DFT results

La$_2$NiAl$_4$Ge$_2$(100) [I4/mmm], 6.3 Å film
functional: DFT-HSE06
calculated band gap: 0.0 eV